formula; symmetry; method; result
potassium aurate (KAuO2); Cmcm; PBEsol; "cell volume V 307.8 Å³; number of formula units Z 4"
As1 P1 Ru1; Pmn21; r2SCAN; cell volume V (6 atoms) 94.20 Å³
Er5 Ni2 Te2; Cmcm; r2SCAN; cell volume V (36 atoms) 866.5 Å³
chalcopyrite zinc silicon phosphide; I-42d; r2SCAN; "cell volume V (16 atoms) 302.4 Å³; volume per atom 18.90 Å³"
Gd3CoPd2Ga3; P-6; PBE+U; cell volume V (Z = 1) 177.5 Å³
CsGaH4; F-43m; r2SCAN+D4; cell volume V (24 atoms) 480.1 Å³
BeZnHgTe3; Cc; r2SCAN; "cell volume V 679.5 Å³; number of atoms in the cell 24; volume per atom 28.31 Å³"
Bi2 In1 Ti5; I4/mcm; PBEsol; "cell volume V (Z = 4) 607.0 Å³; volume per atom 18.97 Å³"
Au3 Zn1; P63/mmc; vdW-DF3-opt1; cell volume V (8 atoms) 131.6 Å³
Hg2 Mg2 S3 Te1; R3m; PBEsol; "cell volume V (hexagonal axes) 634.6 Å³; number of formula units Z 3"
Al1 In1 Pt4 Sb2 Ti4; I-4; PET-OMat-S+D3(BJ) (machine-learned potential); cell volume V (24 atoms) 454.7 Å³
ordered Mg0.5Zn0.5I2; I41/amd; PBE; cell volume V (24 atoms) 839.6 Å³
Cs1 I5 In2 K2; C2/m; PBEsol; "cell volume V 879.5 Å³; number of atoms in the cell 20"
Ag1 Br2 Na1; P4/mmm; PBEsol; "cell volume V 95.82 Å³; number of formula units Z 1; volume per atom 23.95 Å³"
Ag2 Al2 S1 Se3; C2; LDA; "cell volume V 359.6 Å³; number of atoms in the cell 16"
Ag2 S3 Si1; C2/c; PBEsol; "cell volume V 498.9 Å³; number of atoms in the cell 24"
Cs1 Se2 Ti1; C2/c; PBEsol; "cell volume V (16 atoms) 543.7 Å³; volume per atom 33.98 Å³"
Ba2 O6 Ti1 Zr1; Amm2; SevenNet-l3i5 (machine-learned potential); "cell volume V 292.1 Å³; number of formula units Z 2; volume per atom 14.61 Å³"
Au2 Li1 Sc1; Fm-3m; r2SCAN+rVV10; cell volume V (16 atoms) 274.4 Å³
Li1 S2 Y1; R-3m; r2SCAN; "cell volume V (hexagonal axes) 245.0 Å³; number of atoms in the cell 12"
wurtzite zinc(II) oxide; P63mc; r2SCAN+U; "cell volume V 47.24 Å³; number of atoms in the cell 4"
Cu1 P1 S4; P-1; LDA; "cell volume V 255.3 Å³; number of atoms in the cell 12"
TaWCSe2; P3m1; r2SCAN+D3(BJ); "cell volume V (Z = 1) 83.50 Å³; volume per atom 16.70 Å³"
rocksalt tin(II) telluride; Fm-3m; MS2; "cell volume V 246.4 Å³; number of formula units Z 4"
Ga1 N4 Sc1 Y2; Cmmm; r2SCAN; "cell volume V 206.4 Å³; number of formula units Z 2"
Ca2 O3 Zn1; Immm; PBEsol; "cell volume V (Z = 2) 146.4 Å³; volume per atom 12.20 Å³"
PbFeO3; Pm-3m; rSCAN; "cell volume V 56.83 Å³; number of formula units Z 1; volume per atom 11.37 Å³"
In1 Pd3; Pm-3m; PBEsol; cell volume V (Z = 1) 62.57 Å³
LiAg5Ge2; Pm; PBEsol; "cell volume V 129.4 Å³; number of formula units Z 1; volume per atom 16.18 Å³"
CeRu3Ge2; P6/mmm; PBE; cell volume V (6 atoms) 103.9 Å³
Ga3InNAs3; Amm2; r2SCAN; "cell volume V 336.0 Å³; number of atoms in the cell 16"
SnSi; P63mc; PET-OMAD-S (machine-learned potential); "cell volume V 107.5 Å³; number of atoms in the cell 4"